Simulation summary

Task: estimate the MACE-MPA-0 (machine-learned potential) result for NbMoRhAl₅ (space group Pmm2, orthorhombic).
Answer: unit cell volume 120.6 Å³ and number of atoms in the cell 8

Task: estimate the HISS+SOC result for YScOSe₂ (space group P4/nmm, tetragonal).
Answer: cell volume (10 atoms) 205.4 Å³ and volume per atom 20.54 Å³